Formula  Space group  Case  Functional  Energy relative to the R3 order with 100% unlike pairs [meV/atom]
MgSnSi2O6  R-3  R3 order with 25% unlike pairs  rev-vdW-DF2  -128.7